r2SCAN+rVV10 gives monoclinic TiO(001) grown on tetragonal SnO$_2$(100) (remark: this method failed a lab check: work of separation) a work of separation (WoS) of 3.61 J m-2.